rock-salt CaO [Fm-3m]; RPA on RPBE's orbitals, for r²SCAN's lowest face; surface energy γ (RPA): 0.85 J m-2